Task: estimate the r²SCAN+U result for MnNbO<sub>6</sub>Zr in #102.
Answer: distance to the next valence band of its spin 0.00 eV

Task: estimate the r²SCAN with HSE06 band edges result for an aluminum substitutional on carbon (Al<sub>C</sub>) in CN<sub>4</sub>Si<sub>2</sub> in #41.
Answer: zero phonon line (electron capture at charge 0) 3.42 eV, relaxation energy (electron capture at charge 0) 0.81 eV, mean phonon energy (electron capture at charge 0) 83 meV, classical barrier to nonradiative capture (electron capture at charge 0) 2.12 eV, emission peak if radiative (electron capture at charge 0) 2.61 eV and emission width at 300 K (electron capture at charge 0) 0.63 eV

Task: estimate the HISS+SOC result for the (100) face of PtRb<sub>2</sub>Te<sub>2</sub> in #71 (film thickness 6.0 Å) (remark: doubtful).
Answer: work function 3.36 eV

Q: What does HSE06 + spin-orbit coupling give for p-type carriers in As<sub>4</sub>Ca<sub>3</sub>Cu<sub>2</sub>Zn<sub>2</sub> in #164?
A: The Seebeck coefficient at 300 K (doping 1e+18 per cm³) is 333 μV/K, the Seebeck coefficient at 300 K (doping 1e+19 per cm³) is 166 μV/K and the Seebeck coefficient at 300 K (doping 1e+20 per cm³) is 65 μV/K.